{"formula": "Bi14O16(SeO4)5", "sg": "C2", "xc": "r²SCAN", "electron Frohlich coupling": 3.19, "electron polaron binding [meV]": 146, "electron polaron mass [m_e]": 1.9, "mean longitudinal polar phonon [meV]": 44}
{"formula": "Hf2O(PO4)2", "sg": "Cmce", "xc": "r²SCAN", "electron Frohlich coupling": 4.68, "electron polaron binding [meV]": 370, "hole Frohlich coupling": 6.09, "mean longitudinal polar phonon [meV]": 73}
{"formula": "cubic perovskite RbMgF3", "sg": "Pm-3m", "xc": "r²SCAN", "electron Frohlich coupling": 3.29, "electron polaron binding [meV]": 182, "electron polaron mass [m_e]": 0.97, "hole Frohlich coupling": 9.48, "mean longitudinal polar phonon [meV]": 53}
{"formula": "Zr₂FeNiSb₂", "sg": "R3m, #160", "xc": "r²SCAN", "electron Frohlich coupling": 0.328, "electron polaron binding [meV]": 12, "electron polaron mass [m_e]": 0.97, "hole Frohlich coupling": 0.364, "hole polaron binding [meV]": 13, "hole polaron mass [m_e]": 1.2}